Within r2SCAN, Sn3(PO4)2 (P21/c) is found to have an electron Fröhlich parameter αe of 3.33, a polaron binding energy for electrons of 163 meV, a polaron-renormalized electron effective mass of 2.1 m_0 and an effective LO phonon energy ħω_LO of 47 meV.

Within r2SCAN+rVV10 and r2SCAN, Sr2SiSe2S2 (P21/m) is found to have an electron Fröhlich parameter αe of 3.46, a polaron binding energy for electrons of 67 meV, a polaron-renormalized electron effective mass of 1.6 m_0, a hole Fröhlich parameter αh of 3.27, a hole-polaron binding energy Eb of 68 meV and an effective LO phonon energy ħω_LO of 19 meV.

hexagonal La3AgSiS7 (P63) was studied in r2SCAN, where its electron Fröhlich parameter αe equals 1.94, its polaron binding energy for electrons equals 65 meV, its polaron-renormalized electron effective mass equals 1.6 m_0, its hole Fröhlich parameter αh equals 2.26, its hole-polaron binding energy Eb equals 76 meV and its polaron mass for holes equals 2.3 m_0.

Within r2SCAN, cubic bismuth silicon oxide (I23) is found to have an electron Fröhlich parameter αe of 2.89, a polaron binding energy for electrons of 134 meV, a hole Fröhlich parameter αh of 3.18, a hole-polaron binding energy Eb of 148 meV, a polaron mass for holes of 3.0 m_0 and an effective LO phonon energy ħω_LO of 44 meV.

Bi2Se3 (C2/m) was studied in r2SCAN+rVV10 and r2SCAN, where its electron Fröhlich parameter αe equals 0.547, its polaron binding energy for electrons equals 9.0 meV, its polaron-renormalized electron effective mass equals 0.19 m_0 and its effective LO phonon energy ħω_LO equals 16 meV.

Within r2SCAN, rhombohedral dysprosium oxide fluoride is found to have an electron Fröhlich parameter αe of 4.56, a polaron binding energy for electrons of 300 meV, a hole Fröhlich parameter αh of 6.63 and an effective LO phonon energy ħω_LO of 62 meV.

tetragonal Ag2AlBS4 (I-4) was studied in r2SCAN, where its electron Fröhlich parameter αe equals 0.449, its polaron binding energy for electrons equals 19 meV, its polaron-renormalized electron effective mass equals 0.28 m_0, its hole Fröhlich parameter αh equals 0.895, its hole-polaron binding energy Eb equals 39 meV and its polaron mass for holes equals 1.2 m_0.

Within r2SCAN+rVV10 and r2SCAN, rhombohedral hafnium(IV) sulfide (R-3m) is found to have an electron Fröhlich parameter αe of 1.49, a polaron binding energy for electrons of 54 meV, a polaron-renormalized electron effective mass of 0.79 m_0, a hole Fröhlich parameter αh of 1.81, a hole-polaron binding energy Eb of 68 meV and a polaron mass for holes of 1.4 m_0.